First-principles data

At the r2SCAN level, ReRb2F6 (P-3m1, no. 164) shows a theoretical Eg^dir of 2.70 eV.